Simulation summary

Crystal, Symmetry, Functional, Result
monoclinic Al3MgSiP5, P21, r²SCAN, total spin moment per formula unit 0.00 μB
Zr4Fe3RuGe4, P-42m, r²SCAN, total magnetic moment 8.10 μB/formula unit
orthorhombic Ir3Co, Cmmm, r²SCAN, total magnetic moment per formula unit 0.00 μB
tetragonal NaZn(OH)3 (sodium trihydroxozincate), P42bc, r²SCAN, total spin moment 0.00 μB/formula unit